Calculated properties

Tc2WHf [Fm-3m, #225] by phonons alone in r²SCAN, at 300 K => mean free path of electrons at 300 K 31.2 nm